DFT results

With r2SCAN+rVV10, we obtain for Cs₃La₂PaS₆ in C2/m a net spin moment of 0.0 Bohr magnetons per atom. Calculations on Ge₂V₂O₇ in C2/c with r2SCAN+U yield a net spin moment of 0.0 Bohr magnetons per atom.